Compound & Space group & System & Method & Remark & Transition level ε(+2/+1) measured from the VBM [eV] & Transition level ε(+2/+1) measured down from the CBM [eV] & Transition level ε(+1/0) measured from the VBM [eV] & Donor ionization energy (+1/0) [eV] \\
\hline
RbYS₂ & #166 & sulfur monovacancy (V_S) & HSE & further charges may be stable & 1.90 & 1.37 & 2.88 & 0.39 \\